Calculated properties

Crystal	Space group	Method	Remark	Result
As3 Cr3 K1	P2<sub>1</sub>/m	r2SCAN	-	volume of the conventional unit cell (Z = 2) 324.5 Å³
Ba3 O6 Se1	C2/m	r2SCAN+rVV10	-	cell volume V 312.8 Å³; number of atoms in the cell 20; volume per atom 15.64 Å³
rock-salt PbSe	Fm-3m	PW91	-	cell volume V (Z = 4) 239.1 Å³
ReSSe	R3m	PBE+D3(BJ)	-	conventional cell volume (hexagonal axes, 9 atoms) 162.2 Å³; volume per atom 18.02 Å³
MgAlBO4	Pnma	r2SCAN+rVV10	-	volume of the unit cell 240.5 Å³; number of atoms in the cell 28
Al1 N4 Sc1 Y2	Cmmm	LDA	-	unit cell volume (16 atoms) 194.1 Å³; volume per atom 12.13 Å³
Mo2 O8 Zr1	P-3m1	r2SCAN	-	volume of the conventional unit cell (11 atoms) 184.1 Å³
Cd3 Ga2 Te6	C2	r2SCAN+rVV10	-	conventional cell volume 722.0 Å³; number of atoms in the cell 22
Au1 F4 Na1	P4<sub>2</sub>/m	r2SCAN	-	volume of the conventional unit cell 208.6 Å³; number of formula units Z 2
Cu1 In1 Pd1 Zr1	F-43m	PET-MAD-S 1.6 (machine-learned potential)	-	conventional cell volume 273.6 Å³; number of formula units Z 4
Pt2NiIn4	R-3m	PET-OMat-S (machine-learned potential)	-	unit-cell volume (hexagonal axes, Z = 3) 441.4 Å³
Co1 Mn1 N2	I-42d	r2SCAN	-	unit cell volume 164.0 Å³; number of formula units Z 4
hexagonal close-packed K	-	PBEsol	doubtful	unit cell volume 142.0 Å³; number of atoms in the cell 2
Ag2 In2 S5 Zn1	Cm	PBEsol	-	conventional cell volume (20 atoms) 456.5 Å³
AmCm(PO<sub>4</sub>)<sub>2</sub>	I-4m2	r2SCAN	-	conventional cell volume 312.7 Å³; number of atoms in the cell 24
Cd3 S1 Se3 Zn1	P3m1	PBEsol	-	unit cell volume 207.1 Å³; number of atoms in the cell 8; volume per atom 25.89 Å³
Al2 La2 Mn1 Rh1	P2<sub>1</sub>/m	PBE	-	volume of the unit cell (12 atoms) 259.1 Å³; volume per atom 21.59 Å³
Ba1 Hf2 O6 Sr1	P4/mmm	MACE-MPA-0 (machine-learned potential)	-	unit cell volume 145.3 Å³; number of atoms in the cell 10
Bi4 Ge1 S8 Sn1	C2/m	vdW-DF-C09	-	cell volume V 682.5 Å³; number of formula units Z 2
Hg1 Se3 Zn2	P1	PET-OMat-S (machine-learned potential)	-	unit cell volume 280.3 Å³; number of formula units Z 2
Li1 Na1 O4 S1	I-4	MACE-MPA-0 (machine-learned potential)	-	cell volume 198.3 Å³; number of atoms in the cell 14
Ag1 Cl6 Fe1 Rb2	R-3m	r2SCAN+U+rVV10	-	conventional cell volume (hexagonal axes, 60 atoms) 1573 Å³; volume per atom 26.22 Å³
CeNiAl4	Cmcm	PET-OMat-S (machine-learned potential)	-	conventional cell volume 424.2 Å³; number of atoms in the cell 24; volume per atom 17.67 Å³
C5 Si3 Zr2	I-4m2	HSE06	-	unit-cell volume (20 atoms) 250.4 Å³
Heusler Mn<sub>2</sub>VAl	Fm-3m	RPBE	-	conventional cell volume 201.6 Å³; number of formula units Z 4
F2 S1 Th1	Pmmn	r2SCAN	-	cell volume 130.1 Å³; number of atoms in the cell 8
Al1 Pt1 Sr2	R3m	LDA	-	volume of the conventional unit cell (hexagonal axes) 378.5 Å³; number of formula units Z 3; volume per atom 31.54 Å³
Be1 Cd1 Te4 Zn2	Cm	r2SCAN	-	unit cell volume (16 atoms) 457.1 Å³
Ge2 Ir1 Ni3 Si2	Pm	MS2	-	unit cell volume 104.6 Å³; number of atoms in the cell 8
Ca4 Mg5 Y1	P4/mmm	r2SCAN	-	cell volume V 305.7 Å³; number of formula units Z 1
Pd4 Ti1 V1	C2/m	SevenNet-0 (machine-learned potential)	-	cell volume V (12 atoms) 181.3 Å³
S1 Sc4 Se4 Te1	C2/m	r2SCAN+rVV10	-	unit-cell volume 496.7 Å³; number of atoms in the cell 20